Computed values

[r2SCAN] SrAl2As2 (P63/mmc): computed energy gap = 0.45 eV
[r2SCAN with HSE06 band edges] Ag₃Cu₃P₂S₈ (No. 1), Mn_Cu, 1a (0.49, 0.86, 0.75): number of unpaired spins in charge state +1 = 5, number of unpaired spins in charge state 0 = 4, number of unpaired spins in charge state -2 = 4
[r2SCAN0] ZrPt₂S₂Se₄ (No. 8), Sb_S (next to 1 Pt and 2 Zr), doped with 8.33% antimony: net μ_spin per cell = 1 μ_B, largest atomic spin magnetic moment = 0.322 μ_B
[r2SCAN+U] MnGaAlO₄ (No. 63), T = 300 K: a-axis lattice thermal conductivity = 11 W/(m·K), lattice contribution to the b-axis thermal conductivity = 9.8 W/(m·K), κph ∥ c = 21 W/(m·K)
[r2SCAN+rVV10 with HSE06 band edges] PbF₂(110) [Fm3̄m] on a SnF₃(100) [Fm3̄m] substrate: valence band step from the substrate to the film = -0.653 eV, conduction band step from the substrate to the film = 0.804 eV
[PET-OMat-S (machine-learned potential)] HfSc₂Cu (No. 123): bulk modulus B0 = 78 GPa
[rVV10] CaTlSeI (No. 160): directional harmonic mean hole mass ⟨1/mh*⟩⁻¹ = 0.441 m0
[r2SCAN] Mg₆Pd₂Sn (No. 71): CIELAB lightness L* = 88, color coordinate a* = 0.00, b* value = 3, C*ab = 3
[r2SCAN] Y₅Ag (No. 12): computed energy gap = 0.00 eV
[r2SCAN0] SrZrV₂O₈ (No. 164): computed energy gap = 5.77 eV
[r2SCAN with HSE06 band edges] Ag₂W₂O₇ (No. 2), Oᵢ, chemical potentials set by the host's decomposition products: midgap formation energy = 1.80 eV
[rev-vdW-DF2] Sr₂TeBr₂ (No. 166), +0.75% uniaxial strain parallel to [0001]: lowest optical phonon frequency at Γ (imaginary shown as negative) = 54.05 1/cm
[r2SCAN] Ta₄CN₃ (No. 221): average volume per atom = 10.7 Å^3/atom
[r2SCAN] Mg2Zn6S5Se3 (P3m1), on the lattice of Cd2Zn6S5Se3: average nearest-neighbor distance = 2.396 Å, mean Mg-site bond distance (CN = 4) = 2.509 Å
[r2SCAN+rVV10 with HSE06 band edges] SiSe₂ (No. 140), Mn_Si (remark: further charges may be stable): E(-1/0) - E_VBM = 1.10 eV, E_CBM - E(-1/0) = 1.41 eV, E(-2/-1) - E_VBM = 2.38 eV, E_CBM - E(-2/-1) = 0.12 eV
[r2SCAN+rVV10] Ba₂Ni₂Rh (No. 166): nearest-neighbour Ni–Rh distance = 2.47 Å, nearest-neighbour Ba–Ni distance = 2.76 Å
[r2SCAN] PtAu₅ (No. 65): ε″ (interband, 0.5 eV) = 26, ε″ (interband, 0.75 eV) = 55, ε″ (interband, 1 eV) = 22, ε″ (interband, 1.25 eV) = 16, ε″ (interband, 1.5 eV) = 16, ε″ (interband, 2 eV) = 14
[r2SCAN] Nd₃Si₂O₈Cl (No. 15): vibrational Helmholtz energy A_vib at 50 K = 73 meV per atom, vibrational Helmholtz energy A_vib at 100 K = 72 meV per atom, vibrational Helmholtz energy A_vib at 200 K = 61 meV per atom, vibrational Helmholtz energy A_vib at 298 K = 44 meV per atom, vibrational Helmholtz energy A_vib at 600 K = -45 meV per atom, vibrational Helmholtz energy A_vib at 1000 K = -215 meV per atom
[r2SCAN] Fe2As3Se (Pm): Se 4p electron count per atom (filled states) = 4.2, DOS-weighted average of E − EF over occupied Se 4p states = -4.39 eV
[HSE06+D3(BJ)] HgGaBr₄ (No. 2), at 4.5 GPa: lowest optical phonon frequency at Γ (imaginary shown as negative) = 24.02 1/cm
[HSE06] Ca₂TiSnSi₂O₁₀ (No. 2): magnetic moment per atom = 0.00 Bohr magnetons per atom
[r2SCAN] MgScGaS₄ (No. 62): Mg-site Vzz = 0.135 ×10²¹ V/m², ηQ(Mg) = 0.51, absolute value of eQV_zz/h at the magnesium nucleus = 0.650 MHz, position of the highest-frequency peak in the magnesium NQR spectrum = 0.186 MHz, Sc-site Vzz = 0.57 ×10²¹ V/m², ηQ(Sc) = 0.84
[PBEsol] Mg₂ZnBN₃ (No. 194), biaxially strained by -2.25% in the (0001) plane, cell otherwise fixed: electron effective mass m* = 0.23 m0
[r2SCAN] AuGe (No. 65): volumetric mass density = 10.96 g/cm3, energy relative to competing phases = 36 meV per atom, E_coh = 3.59 eV atom⁻¹, density of states at the Fermi level = 0.17 per eV per atom